Calculated properties

Task: estimate the r²SCAN result for magnesium silicon phosphide (space group Pna2$_{1}$).
Answer: largest linear electro-optic coefficient 1.50 pm/V, maximum electro-optic figure of merit n³r 32.6 pm/V and maximum n³r/ε with ε along the applied field 3.16 pm/V

Task: estimate the r²SCAN result for C$_{2}$GaNNb$_{4}$ (space group P$\bar{6}$m2).
Answer: volume-specific absorption cross-section σ$_{abs}$/V of a small sphere in H₂O (400–700 nm) 12 μm²/μm³ and volume-specific absorption cross-section σ$_{abs}$/V of a small sphere in H₂O (700–1350 nm) 6.5 μm²/μm³

Task: estimate the r²SCAN result for CoFe$_{2}$Ga$_{2}$IrTi$_{2}$ (space group P$\bar{4}$m2).
Answer: absolute local spin moment on Co including SOC 0.31 Bohr magnetons

Task: estimate the r²SCAN result for Nb3Sb(PO4)6 (space group Pc).
Answer: electron occupation of the 3p subshell per phosphorus atom 1.0, occupied P 3p band centre relative to the VBM -6.45 eV, electron occupation of the 2p subshell per oxygen atom 5.0 and occupied O 2p band centre relative to the VBM -4.25 eV